DFT results

P4/mmm BaNb7O9(001) on I-42d AgGaS2(101) by r²SCAN+rVV10 => shortest interfacial contact distance 2.65 Å, interface dipole -2.57 eV
Mo(110) (Im-3m)/Zn3P2(001) (P4_2/nmc) by r²SCAN+rVV10 => shortest interfacial contact distance 2.38 Å, interface dipole 1.51 eV
V3Sb(110) (Pm-3n)/CdS(110) (F-43m) by r²SCAN+rVV10 => shortest interfacial contact distance 2.31 Å, interface dipole -1.12 eV
CrB(021) (Cmcm)/K3P(0001) (P6_3/mmc) by r²SCAN+rVV10 => shortest interfacial contact distance 1.92 Å, interface dipole 4.29 eV
Ti5Si4(100) (P4_12_12)/CdBr2(0001) (P6_3mc) [4H polytype] by r²SCAN+rVV10 => shortest interfacial contact distance 2.48 Å, interface dipole -0.81 eV
C(110) (Fd-3m)/SrF2(111) (Fm-3m) by r²SCAN+rVV10 => shortest interfacial contact distance 1.45 Å
Rh(100) (Fm-3m)/ZnGa2O4(100) (Fd-3m) by r²SCAN+rVV10 => shortest interfacial contact distance 1.99 Å, interface dipole -0.424 eV
RuAl(100) (Pm-3m)/CsPbCl3(100) (Pm-3m), coincidence cell 3 by r²SCAN+rVV10 => shortest interfacial contact distance 2.39 Å, interface dipole 0.0814 eV